Computed values

orthorhombic perovskite SrTcO3 in Pnma, no. 62 by r2SCAN -> unit cell volume 247.4 Å³, number of formula units Z 4
Zn2HgSSe2 in I-4m2, no. 119 by Stillinger-Weber (force field) -> volume of the unit cell (12 atoms) 282.4 Å³
BaSr2La in P4/mmm, no. 123 by PET-OMAD-S (machine-learned potential) (remark: doubtful: it relaxed to a cell whose proportions differ from the given one's by over 8%) -> volume of the conventional unit cell 188.2 Å³, number of atoms in the cell 4
ScZnInO4 in R3m by PBEsol -> unit cell volume (hexagonal axes) 264.6 Å³, number of atoms in the cell 21, volume per atom 12.60 Å³
CuPtAgAl in F-43m by SevenNet-l3i5 (machine-learned potential) -> cell volume (16 atoms) 238.1 Å³
Rb4HfS4 in I-42m, no. 121 by r2SCAN -> unit-cell volume 810.3 Å³, number of atoms in the cell 18, volume per atom 45.02 Å³
Mo3Ru3P2 in Pm, no. 6 by LDA -> unit cell volume 110.6 Å³, number of atoms in the cell 8, volume per atom 13.82 Å³
K2Pb2Ge2O7 in P-3, no. 147 by r2SCAN -> unit-cell volume 229.4 Å³, number of atoms in the cell 13